Calculated properties

Within PBEsol, the Cu-In compound Cu₂In (Cmcm) (at p = 2 GPa) is found to have a min. optical phonon freq. at Γ (imag. as negative) of 93.68 cm^-1.